First-principles data

crystal  symmetry  theory  remark  result
BiSb3Se6  Cm  r2SCAN+D3(BJ)  -  unit-cell volume 563.6 Å³; number of atoms in the cell 20
tetragonal Cu3NbTi4  P4/mmm  DFT-r2SCAN  doubtful  unit-cell volume (Z = 1) 121.5 Å³; volume per atom 15.19 Å³
orthorhombic copper  Cmcm  DFT-r2SCAN  -  unit-cell volume (4 atoms) 48.20 Å³; volume per atom 12.05 Å³
fcc wolfram  -  GFN1-xTB (tight binding)  -  unit-cell volume (4 atoms) 67.39 Å³
trigonal GaYMgGe2  P3m1  MACE-MPA-0 (machine-learned potential)  -  unit-cell volume (Z = 1) 111.3 Å³; volume per atom 22.25 Å³
trigonal ordered Hg0.125Zn0.875S0.5Se0.5  P3m1  DFT-PBEsol  -  unit-cell volume (16 atoms) 343.1 Å³
Na2SnAs2  P-3m1  DFT-PBEsol  -  unit-cell volume (Z = 1) 120.4 Å³
orthorhombic chromium dichloride  Pnnm  BLYP  it relaxed far from the starting structure  unit-cell volume 450.3 Å³; number of atoms in the cell 6; volume per atom 75.05 Å³
tetragonal Pt3Ir5  P4/mmm  optB88-vdW  -  unit-cell volume 120.7 Å³; number of atoms in the cell 8
RbKNaBi  F-43m  PBE0  -  unit-cell volume (16 atoms) 583.5 Å³
K2BiTaO6  Fm-3m  r2SCAN+rVV10  -  unit-cell volume (40 atoms) 535.2 Å³; volume per atom 13.38 Å³
tetragonal Zn2Cu4La  I4/mmm  r2SCAN+rVV10  -  unit-cell volume (14 atoms) 211.2 Å³
monoclinic SnSrAs  P2_1/m  vdW-DF2  -  unit-cell volume (6 atoms) 196.6 Å³
1T-vanadium(IV) selenide  -  rVV10  -  unit-cell volume (Z = 1) 62.41 Å³
tetragonal Pb2SbI  P4/mmm  PET-MAD-S 1.6 (machine-learned potential)  -  unit-cell volume (4 atoms) 140.9 Å³; volume per atom 35.22 Å³
rhombohedral ordered Sc0.5Ga0.5N  R-3m  DFT-PBEsol  -  unit-cell volume (hexagonal axes) 123.2 Å³; number of atoms in the cell 12
tetragonal MoTaLiO6  P-42_1m  DFT-r2SCAN  -  unit-cell volume (18 atoms) 204.5 Å³
tetragonal Al2PtRh  P4/mmm  MACE-MPA-0 (machine-learned potential)  -  unit-cell volume 56.48 Å³; number of atoms in the cell 4
FeLiSi2O6 pyroxene  C2/c  r2SCAN+U  -  unit-cell volume 419.2 Å³; number of atoms in the cell 40
LiSGaF (GaSrLiF6)  -  r2SCAN+rVV10  -  unit-cell volume 234.2 Å³; number of formula units Z 2
Ni2SnSb  P-6m2  DFT-r2SCAN  -  unit-cell volume 67.96 Å³; number of formula units Z 1; volume per atom 16.99 Å³
monoclinic Zn2CdCuO4  Pm  DFT-PBE  -  unit-cell volume (Z = 1) 106.0 Å³
Ba2NdBiO6  P21/c  DFT-PBE  -  unit-cell volume 342.2 Å³; number of formula units Z 2; volume per atom 17.11 Å³
tetragonal NbHfSr2O6  P4/mmm  WC  -  unit-cell volume 134.3 Å³; number of atoms in the cell 10
hexagonal Ga2U  P6/mmm  DFT-r2SCAN  -  unit-cell volume 63.87 Å³; number of formula units Z 1; volume per atom 21.29 Å³
monoclinic Au4Pd3Hf2  C2/m  PET-MAD-S 1.6 (machine-learned potential)  -  unit-cell volume (18 atoms) 303.3 Å³
cubic osmium diselenide  Pa-3  MACE-MPA-0 (a learned potential that was trained on PBE), at its own relaxed structure and not DFT's  -  unit-cell volume 214.8 Å³; number of formula units Z 4
orthorhombic In2LiSi2N5  Cmc2_1  DFT-r2SCAN  -  unit-cell volume 475.2 Å³; number of formula units Z 4
TiTa2Mo  P4/mmm  DFT-PBEsol  -  unit-cell volume (4 atoms) 66.63 Å³; volume per atom 16.66 Å³
tetragonal Au2V3  I4/mmm  PET-MAD-S 1.6 (machine-learned potential)  -  unit-cell volume 149.3 Å³; number of formula units Z 2
orthorhombic silver antimony ditelluride  Cmmm  DFT-r2SCAN  -  unit-cell volume 224.0 Å³; number of atoms in the cell 8
rhombohedral Bi2Zr3P2  R-3m  r2SCAN+D4  -  unit-cell volume (hexagonal axes) 495.0 Å³; number of formula units Z 3